Al4Cu2Ni [I4/mmm], neutral Ni-on-Al antisite, 28-atom cell, from the pure elements; r2SCAN meta-GGA; defect formation enthalpy ΔHf: 0.4 eV